Ge4Sn2SeTe5 (Cm) / r2SCAN / volume of the conventional unit cell (24 atoms) 694.4 Å³
Y4SbAs3 (Pm-3m, No. 221) / r²SCAN+rVV10 / volume of the conventional unit cell (8 atoms) 206.5 Å³